Within RPBE, Ga$_{4}$AsN$_{3}$ in #215 is found to have a volume of the unit cell of 117.9 Å³ and a number of formula units Z of 1. Within HSE, In$_{5}$GaAs$_{3}$PSb$_{2}$ in #1 is found to have a unit cell volume of 348.4 Å³ and a number of atoms in the cell of 12. Within DFT-LDA, Co$_{6}$Ni$_{3}$In$_{14}$ in #21 is found to have a unit cell volume of 795.3 Å³ and a number of formula units Z of 2. 2H-SiC in P63mc was studied in PBEsol+D3(BJ), where its cell volume (4 atoms) equals 41.26 Å³. Within r²SCAN, antifluorite Mg2Ge in Fm-3m is found to have a volume of the conventional unit cell of 257.8 Å³ and a number of atoms in the cell of 12. Within PET-OMAD-S (machine-learned potential), InGaAl2N4 in Pmm2 is found to have a volume of the conventional unit cell of 91.25 Å³, a number of formula units Z of 1 and a volume per atom of 11.41 Å³. Within r2SCAN+rVV10, Tl2AuNbO4 in P4/mmm is found to have a volume of the conventional unit cell of 128.5 Å³ and a number of atoms in the cell of 8. Within MACE-MPA-0 (machine-learned potential), TaIr$_{2}$Cu in #71 is found to have a volume of the unit cell (8 atoms) of 116.9 Å³. cubic perovskite SrTiO$_{3}$ was studied in WC, where its unit cell volume (5 atoms) equals 59.30 Å³ and its volume per atom equals 11.86 Å³. Within PET-OMat-S (machine-learned potential), Ce$_{2}$NAs in #156 is found to have a conventional cell volume (Z = 1) of 105.0 Å³. Within GGA-PBEsol, Cs2UO4 in Cmmm is found to have a cell volume V of 366.1 Å³, a number of formula units Z of 2 and a volume per atom of 26.15 Å³. Within r²SCAN, Nb$_{2}$Co$_{2}$In in #127 is found to have a conventional cell volume (Z = 2) of 151.6 Å³ and a volume per atom of 15.16 Å³.